Simulation summary

* ordered Cd$_{0.5}$Zn$_{0.5}$Se [I-42d, no. 122], neutral Cd vacancy (V$_{Cd}$), Cd-rich limit: r2SCAN+rVV10 formation energy E$_f$ 3.66 eV
* AgCuPbTe$_4$Zn [I-4, no. 82]: PET-MAD-S 1.6 (machine-learned potential) Hill-averaged shear modulus G$_H$ 14.00 GPa, Young's modulus E in the Hill approximation 37.89 GPa, elastic stiffness coefficient c$_{11}$ 55.20 GPa, elastic stiffness coefficient c$_{12}$ 36.96 GPa, elastic stiffness coefficient c$_{13}$ 37.58 GPa, elastic stiffness coefficient c$_{33}$ 52.57 GPa
* BaSrZrTiO6 [P4mm]: DFT-PBEsol ΔH$_f$ -3.28 eV atom⁻¹
* Al$_2$NiY$_3$ [Pnma, no. 62]: DFT-r2SCAN EFG V$_{zz}$ (Ni) 6.72 ×10²¹ V/m², electric field gradient asymmetry η at the nickel nucleus 0.57, abs(C$_Q$) for Ni 26.3 MHz, highest-frequency Ni NQR line 13.9 MHz
* BeCdO$_2$ [I-42d, no. 122], P = 12 GPa: N12-SX computed smallest valence-to-conduction band gap at the same k-point 3.354 eV
* As$_3$Cd$_2$SbSn$_2$ [C2, no. 5], (100) surface, SbAs termination above CdSn: r2SCAN+rVV10 workfunction 5.13 eV
* Sc5AgSe6S2 [R3m]: DFT-PBEsol ΔH$_f$ -1.54 eV atom⁻¹
* HfZr2C [C2/c]: optB88-vdW density of states within about 0.4 eV of the Fermi energy 0.862 states/eV per atom
* InAsO$_4$ (indium(III) arsenate) [I4$_1$/amd, no. 141]: DFT-r2SCAN ΔH$_f$ -1.56 eV atom⁻¹ [measured: InAsO4 (phase not stated): formation enthalpy -233.8 kcal/mol (298 K)]
* ZnBeF$_4$ (zinc tetrafluoroberyllate) [I4$_1$/amd, no. 141]: DFT-r2SCAN V/N 9.9 A^3/atom
* Mg6ZnFeO8 [P4/mmm]: r2SCAN+U shifted to the HSE06 gap long-wavelength limit of the optical refractive index n$_∞$ 1.82, ε$_∞$ 3.30, refractive index at 589 nm 1.85, zero-frequency electronic birefringence Δn(0) 0.022, 589 nm birefringence 0.026, Abbe number 41
* BrClP$_2$Sr$_4$ [P2/m, no. 10]: DFT-r2SCAN (remark: doubtful) conduction-band effective mass 0.46 mₑ
* Br$_6$InNaTl$_2$ [R-3, no. 148]: r2SCAN+rVV10 hull distance 23 meV/atom, atomisation energy per atom 2.87 eV atom⁻¹, volumetric mass density 5.40 g/cm³, heat of formation with spin-orbit effects included -1.096 eV atom⁻¹
* RhSb2 [P21/c]: DFT-r2SCAN √⟨u²⟩ per Cartesian component for Rh at 0 K 0.033 Å, √⟨u²⟩ per Cartesian component for Sb at 0 K 0.034 Å
* AlGa$_3$P$_2$Sb$_2$ [Cmm2, no. 35], neutral Al vacancy (V$_{Al}$), pure-element reservoirs, 32-atom supercell: mBEEF (remark: doubtful: it includes the strain energy of another functional's geometry) formation energy E$_f$ 3.10 eV
* TaNbC2 [R-3m], (10-14) surface, ending in TaNbC2 over TaNbC2: DFT-r2SCAN displacement of surface carbon atoms away from the middle of the slab 0.03 Å, displacement of surface tantalum atoms away from the middle of the slab -0.15 Å, displacement of surface niobium atoms away from the middle of the slab -0.15 Å